According to r2SCAN+rVV10, Br<sub>6</sub>CsCuHf (No. 1) has a volume of the unit cell (9 atoms) of 281.9 Å³.
According to DFT-r2SCAN, ClCuF (No. 216) has a volume of the unit cell of 171.6 Å³ and a number of atoms in the cell of 12.
According to PET-OMat-S (machine-learned potential), BaBiPt (No. 198) has a volume of the unit cell of 398.4 Å³ and a number of atoms in the cell of 12.
At the PBE+U level, F<sub>6</sub>FeMgTl<sub>2</sub> (No. 65) shows a volume of the unit cell of 296.0 Å³, a number of formula units Z of 2 and a volume per atom of 14.80 Å³.
According to DFT-PBE, Hf2CuAuGa2 (P-4m2) has a volume of the unit cell of 115.1 Å³ and a number of atoms in the cell of 6.
At the LAK level, In<sub>2</sub>O<sub>16</sub>Rb<sub>2</sub>Te<sub>6</sub> (No. 2) shows a volume of the unit cell of 470.9 Å³, a number of atoms in the cell of 26 and a volume per atom of 18.11 Å³.
At the DFT-PBEsol level, eta-N<sub>3</sub>Ta<sub>2</sub> shows a volume of the unit cell of 196.2 Å³ and a number of atoms in the cell of 20.
According to DFT-r2SCAN, LaPtC (P4/mmm) has a volume of the unit cell (Z = 1) of 58.77 Å³.